- ordered Mg$_{0.5}$Zn$_{0.5}$S (space group Cm, No. 8): DFT-r2SCAN strongest Raman line 97 cm-1, strongest Raman line percent of area 23, strongest Raman line efficiency 16 ×10⁻⁹ per cm per sr, total Raman efficiency 68 ×10⁻⁹ per cm per sr, mean electronic permittivity 4.52
- Ru$_{2}$SrGeAs (space group Fmm2, No. 42), Fmm2-type ordering: rSCAN (remark: doubtful: it includes the strain energy of another functional's geometry) energy relative to the I4mm order 0.126 meV/atom
- WO2F2 (space group Pmc21): r²SCAN+rVV10 shifted to the HSE06 gap refractive index at 589 nm (along a) 1.60, refractive index at 589 nm (along b) 1.79, refractive index at 589 nm (along c) 1.80
- AgLaRu2Ge2 (space group P4mm, No. 99): PET-OMat-S (machine-learned potential) lowest optical phonon at the zone centre (negative if imaginary) 64.86 cm⁻¹
- SrTl$_{3}$Rb$_{3}$Br$_{8}$ (space group R$\bar{3}$m, No. 166): r²SCAN+rVV10 electron mass (in the ab plane) 0.47 m_e, electron mass (along c) 1.0 m_e
- SnFeCo$_{2}$O$_{6}$ (space group R3, No. 146): r²SCAN+U electron effective mass 7.30 m_e
- MoTi$_{4}$N$_{4}$ (space group I4/m, No. 87): DFT-r2SCAN bulk modulus 274 GPa
- RhCaO$_{3}$ (space group Cmcm, No. 63), (0 1 1) face, outermost layer 2 O, subsurface O: DFT-r2SCAN tensile surface stress averaged over directions 1.5 N/m
- InTlSc$_{2}$Se$_{4}$ (space group P2/m, No. 10): DFT-r2SCAN formation energy -1.42 eV/atom
- Nb$_{2}$Sr$_{2}$O$_{7}$ (space group Cmc2$_{1}$, No. 36), O 1s level: DFT-HSE06 binding energy from the valence band top 526.42 eV
- Ga$_{4}$BaSi$_{3}$ (space group P4/mmm, No. 123): PET-OMat-S (machine-learned potential) lowest optical phonon at the zone centre (negative if imaginary) 72.04 cm⁻¹
- AuNa$_{2}$Sb (space group Cmcm, No. 63): r²SCAN+rVV10 isochoric specific heat at 298 K 0.266 J/(g K)